First-principles data

formula  space group  method  remark  result
TaO2  I4_1/a, No. 88  HSE06 + SOC  -  intrinsic thermopower at 900 K -497 uV/K
Sr4Bi2O  I4mm, No. 107  r2SCAN + SOC  The undoped crystal's own electrons and holes change the coefficient by 10 μV/K or more up to 10¹⁸ per cm³ at 900 K, and the second set's often at heavier doping and lower temperature too. Those values hang on the gap, and on giving electrons and holes the same relaxation time. r2SCAN usually makes a gap too narrow. HSE06 gives these bands a gap of 0.88 eV  intrinsic thermopower at 600 K -67 uV/K; intrinsic thermopower at 900 K -47 uV/K
SrCuSbOSe2  P2_1/m, No. 11  HSE06 + SOC  -  undoped thermopower at 900 K with ∇T along the direction of best electrical conduction -808 uV/K; thermoelectric power of the undoped crystal along its second-best conducting axis at 900 K 413 uV/K; Seebeck coefficient α without doping (third most conductive axis, T = 900 K) 388 uV/K
Ba3Sb2O  Pbam, No. 55  r2SCAN + SOC  The undoped crystal's own electrons and holes change the coefficient by 10 μV/K or more up to 10¹⁸ per cm³ at 600 K and up to 10¹⁹ at 900 K, and the second set's often at heavier doping and lower temperature too. Those values, of which some even have their sign reversed, hang on the gap, and on giving electrons and holes the same relaxation time. r2SCAN usually makes a gap too narrow. HSE06 gives these bands a gap of 0.90 eV  intrinsic thermopower at room temperature -225 uV/K; intrinsic thermopower at 600 K -123 uV/K
PbSe3  P21/m  HSE06 + SOC  -  Seebeck coefficient α without doping (third most conductive axis, T = 300 K) -128 uV/K; Seebeck coefficient α without doping (third most conductive axis, T = 600 K) -109 uV/K; Seebeck coefficient α without doping (third most conductive axis, T = 900 K) -108 uV/K
CuGaTeS  Cc, No. 9  r2SCAN + SOC  The undoped crystal's own electrons and holes change the coefficient by 10 μV/K or more up to 10¹⁸ per cm³ at 900 K, and the second set's often at heavier doping and lower temperature too. Those values hang on the gap, and on giving electrons and holes the same relaxation time. r2SCAN usually makes a gap too narrow. HSE06 gives these bands a gap of 1.55 eV  undoped thermopower at 600 K with ∇T along the direction of best electrical conduction -557 uV/K; undoped thermopower at 900 K with ∇T along the direction of best electrical conduction -429 uV/K; thermoelectric power of the undoped crystal along its second-best conducting axis at 600 K -373 uV/K; thermoelectric power of the undoped crystal along its second-best conducting axis at 900 K -358 uV/K; Seebeck coefficient α without doping (third most conductive axis, T = 600 K) -524 uV/K; Seebeck coefficient α without doping (third most conductive axis, T = 900 K) -219 uV/K
Mg3Hf2TiN6  C2/m, No. 12  HSE06 + SOC  -  intrinsic thermopower at 900 K -330 uV/K
Ca3As2P  P-62m, No. 189  HSE06 + SOC  -  intrinsic thermopower at room temperature -411 uV/K; intrinsic thermopower at 600 K -275 uV/K; intrinsic thermopower at 900 K -225 uV/K
Sc2GeTe4  C2/m, No. 12  HSE06 + SOC  -  undoped thermopower at room temperature with ∇T along the direction of best electrical conduction -167 uV/K; undoped thermopower at 600 K with ∇T along the direction of best electrical conduction 66 uV/K; undoped thermopower at 900 K with ∇T along the direction of best electrical conduction 74 uV/K; thermoelectric power of the undoped crystal along its second-best conducting axis at 600 K -178 uV/K; thermoelectric power of the undoped crystal along its second-best conducting axis at 900 K -82 uV/K
SiAs4Se8  F-43m  HSE06 + SOC  -  intrinsic thermopower at 600 K -347 uV/K; intrinsic thermopower at 900 K -237 uV/K
rhombohedral GeSb2Te4  -  HSE06 + SOC  -  a-axis Seebeck coefficient α_a (undoped, T = 300 K) 35 uV/K; intrinsic Seebeck coefficient along the c axis at room temperature 134 uV/K; intrinsic Seebeck coefficient along the c axis at 600 K 222 uV/K; intrinsic Seebeck coefficient along the c axis at 900 K 194 uV/K
MgAu2O4  I41/a  r2SCAN + SOC  -  intrinsic thermopower at 900 K 692 uV/K
SbAsTeSe2  R3m, No. 160  r2SCAN + SOC  The undoped crystal's own electrons and holes change the coefficient by 10 μV/K or more up to 10¹⁹ per cm³ at 600 K and up to 10²⁰ at 900 K, and the second set's often at heavier doping and lower temperature too. Those values hang on the gap, and on giving electrons and holes the same relaxation time. r2SCAN usually makes a gap too narrow. HSE06 gives these bands a gap of 0.32 eV  a-axis Seebeck coefficient α_a (undoped, T = 300 K) -156 uV/K; a-axis Seebeck coefficient α_a (undoped, T = 600 K) -65 uV/K; a-axis Seebeck coefficient α_a (undoped, T = 900 K) -48 uV/K; intrinsic Seebeck coefficient along the c axis at room temperature 115 uV/K; intrinsic Seebeck coefficient along the c axis at 600 K 199 uV/K; intrinsic Seebeck coefficient along the c axis at 900 K 171 uV/K
AgCu2PS4  Pmn21  r2SCAN + SOC  -  intrinsic thermopower at 900 K -236 uV/K
Ti2TlC  P6_3/mmc, No. 194  r2SCAN + SOC  The undoped crystal's own electrons and holes change the coefficient by 10 μV/K or more up to 10²¹ per cm³ at 300 K, up to 10²¹ at 600 K and up to 10²¹ at 900 K, and the second set's often at heavier doping and lower temperature too. Those values hang on the overlap, and on giving electrons and holes the same relaxation time. r2SCAN can close a real gap. HSE06 gives these bands no gap  intrinsic thermopower at room temperature 10 uV/K; intrinsic thermopower at 600 K 21 uV/K; intrinsic thermopower at 900 K 29 uV/K
In2GeS4  C2/m  r2SCAN + SOC  The undoped crystal's own electrons and holes change the coefficient by 10 μV/K or more up to 10¹⁹ per cm³ at 900 K, and the second set's often at heavier doping and lower temperature too. Those values hang on the gap, and on giving electrons and holes the same relaxation time. r2SCAN usually makes a gap too narrow. HSE06 gives these bands a gap of 1.15 eV  undoped thermopower at 600 K with ∇T along the direction of best electrical conduction -86 uV/K; undoped thermopower at 900 K with ∇T along the direction of best electrical conduction -31 uV/K; thermoelectric power of the undoped crystal along its second-best conducting axis at 600 K 72 uV/K; thermoelectric power of the undoped crystal along its second-best conducting axis at 900 K 43 uV/K; Seebeck coefficient α without doping (third most conductive axis, T = 600 K) -566 uV/K; Seebeck coefficient α without doping (third most conductive axis, T = 900 K) -408 uV/K
anti-K2NiF4-type Ca4Bi2O  -  r2SCAN + SOC  The undoped crystal's own electrons and holes change the coefficient by 10 μV/K or more up to 10¹⁸ per cm³ at 900 K, and the second set's often at heavier doping and lower temperature too. Those values hang on the gap, and on giving electrons and holes the same relaxation time. r2SCAN usually makes a gap too narrow. HSE06 gives these bands a gap of 0.87 eV  a-axis Seebeck coefficient α_a (undoped, T = 300 K) -161 uV/K; a-axis Seebeck coefficient α_a (undoped, T = 600 K) -69 uV/K; a-axis Seebeck coefficient α_a (undoped, T = 900 K) -40 uV/K; intrinsic Seebeck coefficient along the c axis at room temperature 566 uV/K; intrinsic Seebeck coefficient along the c axis at 600 K 355 uV/K; intrinsic Seebeck coefficient along the c axis at 900 K 267 uV/K
Sr2MgBi2  Cmc2_1, No. 36  HSE06 + SOC  -  a-axis Seebeck coefficient α_a (undoped, T = 300 K) -595 uV/K; a-axis Seebeck coefficient α_a (undoped, T = 600 K) -339 uV/K; a-axis Seebeck coefficient α_a (undoped, T = 900 K) -252 uV/K; thermopower S (undoped, b direction, 600 K) -186 uV/K; thermopower S (undoped, b direction, 900 K) -44 uV/K
K2GeAs2  Ibam, No. 72  HSE06 + SOC  -  intrinsic thermopower at 900 K -186 uV/K
Hf3Pt4Bi2Sb2  I-42m  r2SCAN + SOC  The undoped crystal's own electrons and holes change the coefficient by 10 μV/K or more up to 10¹⁸ per cm³ at 600 K and up to 10¹⁹ at 900 K, and the second set's often at heavier doping and lower temperature too. Those values, of which some even have their sign reversed, hang on the gap, and on giving electrons and holes the same relaxation time. HSE06 gives these bands a gap of 0.71 eV  a-axis Seebeck coefficient α_a (undoped, T = 300 K) -181 uV/K; a-axis Seebeck coefficient α_a (undoped, T = 600 K) -127 uV/K; a-axis Seebeck coefficient α_a (undoped, T = 900 K) -104 uV/K; intrinsic Seebeck coefficient along the c axis at room temperature -334 uV/K; intrinsic Seebeck coefficient along the c axis at 600 K 24 uV/K; intrinsic Seebeck coefficient along the c axis at 900 K 96 uV/K
Tl2SnO3  Pnma, No. 62  HSE06 + SOC  -  a-axis Seebeck coefficient α_a (undoped, T = 900 K) -465 uV/K; thermopower S (undoped, b direction, 900 K) -177 uV/K; intrinsic Seebeck coefficient along the c axis at 900 K -615 uV/K
La5GaTe8  I-4  r2SCAN + SOC  The undoped crystal's own electrons and holes change the coefficient by 10 μV/K or more up to 10¹⁸ per cm³ at 900 K, and the second set's often at heavier doping and lower temperature too. Those values hang on the gap, and on giving electrons and holes the same relaxation time. r2SCAN usually makes a gap too narrow. HSE06 gives these bands a gap of 1.38 eV  a-axis Seebeck coefficient α_a (undoped, T = 600 K) 150 uV/K; a-axis Seebeck coefficient α_a (undoped, T = 900 K) 112 uV/K; intrinsic Seebeck coefficient along the c axis at 600 K -1021 uV/K; intrinsic Seebeck coefficient along the c axis at 900 K -699 uV/K
ZnGa2Se4  P-42m, No. 111  r2SCAN + SOC  -  intrinsic thermopower at 900 K -588 uV/K
AgBiS2  R-3m, No. 166  HSE06 + SOC  -  a-axis Seebeck coefficient α_a (undoped, T = 600 K) -5 uV/K; a-axis Seebeck coefficient α_a (undoped, T = 900 K) 50 uV/K; intrinsic Seebeck coefficient along the c axis at 600 K 806 uV/K; intrinsic Seebeck coefficient along the c axis at 900 K 616 uV/K
Hg3BeSe4  I-42m, No. 121  HSE06 + SOC  -  a-axis Seebeck coefficient α_a (undoped, T = 600 K) -490 uV/K; a-axis Seebeck coefficient α_a (undoped, T = 900 K) -326 uV/K; intrinsic Seebeck coefficient along the c axis at 600 K -459 uV/K; intrinsic Seebeck coefficient along the c axis at 900 K -296 uV/K
HfCuGe  I4/mmm, No. 139  r2SCAN + SOC  The undoped crystal's own electrons and holes change the coefficient by 10 μV/K or more up to 10²¹ per cm³ at 300 K, up to 10²¹ at 600 K and up to 10²¹ at 900 K, and the second set's often at heavier doping and lower temperature too. Those values hang on the overlap, and on giving electrons and holes the same relaxation time. HSE06 gives these bands no gap  intrinsic thermopower at room temperature 0 uV/K; intrinsic thermopower at 600 K 0 uV/K; intrinsic thermopower at 900 K 1 uV/K
Ba2SrGa2As4  C2/m, No. 12  HSE06 + SOC  -  undoped thermopower at room temperature with ∇T along the direction of best electrical conduction -755 uV/K; undoped thermopower at 600 K with ∇T along the direction of best electrical conduction -427 uV/K; undoped thermopower at 900 K with ∇T along the direction of best electrical conduction -305 uV/K; thermoelectric power of the undoped crystal along its second-best conducting axis at room temperature 478 uV/K; thermoelectric power of the undoped crystal along its second-best conducting axis at 600 K 368 uV/K; thermoelectric power of the undoped crystal along its second-best conducting axis at 900 K 319 uV/K
ThRh2B2C  I4/mmm, No. 139  r2SCAN + SOC  The undoped crystal's own electrons and holes change the coefficient by 10 μV/K or more up to 10²¹ per cm³ at 300 K, up to 10²¹ at 600 K and up to 10²¹ at 900 K, and the second set's often at heavier doping and lower temperature too. Those values, of which some even have their sign reversed, hang on the overlap, and on giving electrons and holes the same relaxation time. r2SCAN can close a real gap  a-axis Seebeck coefficient α_a (undoped, T = 300 K) 4 uV/K; a-axis Seebeck coefficient α_a (undoped, T = 600 K) 2 uV/K; a-axis Seebeck coefficient α_a (undoped, T = 900 K) 2 uV/K; intrinsic Seebeck coefficient along the c axis at room temperature -3 uV/K; intrinsic Seebeck coefficient along the c axis at 600 K -7 uV/K; intrinsic Seebeck coefficient along the c axis at 900 K -10 uV/K
CsLaZnTe3  Cmcm, No. 63  r2SCAN + SOC  -  a-axis Seebeck coefficient α_a (undoped, T = 900 K) -296 uV/K; thermopower S (undoped, b direction, 900 K) 553 uV/K; intrinsic Seebeck coefficient along the c axis at 900 K -569 uV/K
In2SiS3  P-1, No. 2  HSE06 + SOC  -  undoped thermopower at 600 K with ∇T along the direction of best electrical conduction -282 uV/K; undoped thermopower at 900 K with ∇T along the direction of best electrical conduction -186 uV/K; thermoelectric power of the undoped crystal along its second-best conducting axis at 600 K 402 uV/K; thermoelectric power of the undoped crystal along its second-best conducting axis at 900 K 308 uV/K; Seebeck coefficient α without doping (third most conductive axis, T = 600 K) 228 uV/K; Seebeck coefficient α without doping (third most conductive axis, T = 900 K) 170 uV/K
AlSiP  R3m, No. 160  HSE06 + SOC  -  intrinsic thermopower at 900 K -339 uV/K
β-SnSe  -  HSE06 + SOC  -  intrinsic thermopower at room temperature 169 uV/K; intrinsic thermopower at 600 K 79 uV/K; intrinsic thermopower at 900 K 36 uV/K